Calculated properties

tetragonal Mg2SeS (P4/mmm); GGA-PBE; formation energy referenced to the Fm-3m phases of MgS and MgSe 22.40 meV/atom